Simulation summary

According to r²SCAN, Sc3Zn8Al (R3m, No. 160) has a spin polarization at EF of 22 %.
According to r2SCAN+U, NiRhAsO6 (P-31c, No. 163) has a spin polarization at EF of 100 %.